Simulation summary

tetragonal Ba2AgCd4Al3 (P-4m2, #115) was studied in r2SCAN, where its cell volume equals 261.2 Å³ and its number of formula units Z equals 1.

monoclinic La2CoOsAl4 (P21/m, #11) was studied in r2SCAN, where its cell volume (16 atoms) equals 319.0 Å³ and its volume per atom equals 19.94 Å³.

Within r2SCAN+D3(BJ), monoclinic Rb2LiAgThO4 (Cm, #8) is found to have a cell volume of 311.5 Å³ and a number of formula units Z of 2.

AgCu2SbS4 (I-42m) was studied in r2SCAN, where its cell volume equals 333.3 Å³ and its number of formula units Z equals 2.